Computed values

Q: What does PBEsol give for RbAlSiO<sub>4</sub> (I-4) (remark: without LO-TO splitting)?
A: The highest-frequency Γ mode without LO–TO splitting is 1032 1/cm.

Q: What does r2SCAN give for Sr<sub>2</sub>Co<sub>3</sub>RuGe<sub>4</sub> (P-4m2)?
A: The volume per atom is 18 A^3/atom.